Computed values

tetragonal TaP(101)/rhombohedral Al4C3(0001) by r2SCAN+rVV10 (remark: this method failed a lab check: work of separation) → W_sep 1.33 J/m²
F-43m InP(110) on Fm-3m Cs2PbCl6(110) by r2SCAN+rVV10 → W_sep 0.78 J/m², minimum atom–atom distance between film and substrate 2.10 angstrom, interface dipole -0.53 eV
hexagonal Nb2AlC(0001)/TiSi2(010) [Fddd], coincidence cell 2 by r2SCAN+rVV10 → W_sep 4.28 J/m², minimum atom–atom distance between film and substrate 2.52 angstrom, Φ(Nb2AlC) − Φ(TiSi2) 0.399 eV
P63/mmc MnAs(10-10) on Fddd TiSi2(111) by r2SCAN+rVV10 → W_sep 1.77 J/m², minimum atom–atom distance between film and substrate 2.42 angstrom, Φ(MnAs) − Φ(TiSi2) 0.277 eV
orthorhombic FeAs2(001)/rhombohedral CaSnF6(01-12) by r2SCAN+rVV10 → W_sep 0.620 J/m², minimum atom–atom distance between film and substrate 2.06 angstrom, interface dipole -0.217 eV
Fm-3m SrO(100) on C2221 Y3TaO7(010) by r2SCAN+rVV10 → W_sep 0.926 J/m², minimum atom–atom distance between film and substrate 2.24 angstrom, interface dipole -1.63 eV
tetragonal In(101)/orthorhombic LaRh(111), coincidence cell 4 by r2SCAN+rVV10 → W_sep 1.92 J/m², minimum atom–atom distance between film and substrate 2.66 angstrom, Φ(In) − Φ(LaRh) 0.769 eV
hexagonal Re(0001)/tetragonal CuGaS2(103) by r2SCAN+rVV10 (remark: this method failed a lab check: work of separation) → W_sep 2.34 J/m²
Fm-3m Al(110) on Pm-3m LiTl(110) by r2SCAN+rVV10 → W_sep 1.41 J/m², minimum atom–atom distance between film and substrate 2.81 angstrom, Φ(Al) − Φ(LiTl) 0.646 eV
tetragonal InGaSb2(100) [zincblende (110)]/TiO2(110) [P4_2/mnm] by r2SCAN+rVV10 → W_sep 0.722 J/m², minimum atom–atom distance between film and substrate 2.26 angstrom, interface dipole -0.435 eV
hexagonal ZnO(11-20)/rhombohedral Ba3V2O8(0001) by r2SCAN+rVV10 → W_sep 0.805 J/m², minimum atom–atom distance between film and substrate 2.03 angstrom, interface dipole 2.61 eV
hexagonal WSe2(0001)/tetragonal BaAu2O4(110) by r2SCAN+rVV10 → W_sep 0.483 J/m², minimum atom–atom distance between film and substrate 2.60 angstrom, interface dipole -1.25 eV
cubic RbCl(100)/cubic YPtSb(100) by r2SCAN+rVV10 → W_sep 0.60 J/m², minimum atom–atom distance between film and substrate 3.08 angstrom, interface dipole -2.35 eV
Fe(110) on VN(110) (rock salt structure) by r2SCAN+rVV10 → W_sep 4.10 J/m², work of adhesion (lesser of the work of separation and twice the metal surface energy) 4.10 J/m², Young–Dupré contact angle 63.7 deg, interfacial distance 1.75 angstrom
cubic K2SiF6(111)/hexagonal BaNiO3(10-10) by r2SCAN+rVV10 → W_sep 0.518 J/m², minimum atom–atom distance between film and substrate 2.81 angstrom, interface dipole 0.100 eV
rhombohedral Bi2Se3(0001)/cubic KH(110) by r2SCAN+rVV10 → W_sep 0.26 J/m², minimum atom–atom distance between film and substrate 3.14 angstrom, interface dipole 1.28 eV